Calculated properties

A Ga-for-Ge substitution complexed with a N-for-O substitution in tetragonal GeO₂ was studied in DFT-HSE06 (remark: shallow levels aren't counted), where its q_min (most negative stable charge) equals -2 e.